Simulation summary

PET-OMat-S (machine-learned potential) gives Ca4K4AsP3 [I4mm] a volume of the conventional unit cell of 774.9 Å³ and a number of formula units Z of 2.